Calculated properties

When Zn2SSe [Pmc2_1] is calculated with MACE-MPA-0 (machine-learned potential), the unit-cell volume is 176.1 Å³ and the number of formula units Z is 2.
We ran DFT-r2SCAN on LiZnGe [P-6m2] and found that its unit cell volume (9 atoms) is 144.8 Å³.